First-principles data

* Cl (Cmce), +1.5% uniaxial strain along [100]: LDA (remark: doubtful: the cell may not be fully relaxed) harmonic average of the effective mass of holes over crystal directions 7.266 m₀
* tetragonal indium(I) selenide (In2Se) (I4_1/amd): r2SCAN+rVV10 In 5s orbital occupancy per atom 1.2, EF-referenced center of mass of the occupied In 5s partial DOS -4.68 eV, In 5p orbital occupancy per atom 1.6, Se 4p orbital occupancy per atom 4.5, EF-referenced center of mass of the occupied Se 4p partial DOS -3.00 eV
* triclinic PtNi3Fe (P-1): r2SCAN volume magnetization μ0M 1.11 T, spin polarisation P(EF) -66 %
* cubic Mo5Nb3 (Im-3m): r2SCAN lightness (L*) 81, a* value -1, b* value 0.00, chroma (C*ab) 1
* orthorhombic Hf2Si3As (Cmcm): r2SCAN bulk modulus B0 135 GPa
* rhombohedral SnSi8C (R3m): PBEsol minimum optical phonon frequency ω_min at the Γ point (imaginary modes negative) 52.49 cm⁻¹
* tetragonal Mg2SeTe (P4/mmm): PET-OMat-S (machine-learned potential) volume 24 A^3/atom
* monoclinic NiZnP4O12 (C2/c), T = 600 K: r2SCAN+U third-order anharmonic force in classically sampled thermal configurations as a percent of the harmonic force 18